Computed values

AuScO2 in P63/mmc / MACE-MPA-0 (machine-learned potential) / unit cell volume 114.0 Å³ / number of atoms in the cell 8 / volume per atom 14.25 Å³
In8N3As4Sb in P3m1 / MACE-MPA-0 (machine-learned potential) / unit cell volume (Z = 1) 392.3 Å³
CaPd2GeSi in I4mm / r²SCAN / cell volume V 179.9 Å³ / number of atoms in the cell 10 / volume per atom 17.99 Å³
Gd2OsO7 in Pmma / r²SCAN / volume of the unit cell 323.4 Å³ / number of atoms in the cell 20
lanthanum ditelluride (LaTe2) in C2/m / GGA-PBEsol / volume of the conventional unit cell 426.8 Å³ / number of atoms in the cell 12
Li2Pd5AlI4 in I4/mmm / r²SCAN+rVV10 / unit cell volume 549.8 Å³ / number of atoms in the cell 24 / volume per atom 22.91 Å³
rock-salt CsBr in Fm-3m / GGA-PBE / cell volume (Z = 4) 404.6 Å³
Cd2ZnHgTe4 in Cm / GGA-PBEsol / unit cell volume (16 atoms) 521.1 Å³
Sr2CoPdO4 in P4/mmm / r²SCAN+U / volume of the conventional unit cell 110.1 Å³ / number of atoms in the cell 8
tetragonal β-bismuth oxide / r²SCAN+rVV10 / volume of the conventional unit cell (20 atoms) 334.6 Å³ / volume per atom 16.73 Å³
ZnCo2O3 in Cc / r²SCAN / unit cell volume 280.8 Å³ / number of atoms in the cell 24
SiB2S3 in Im-3 / HSE / unit-cell volume (Z = 12) 1549 Å³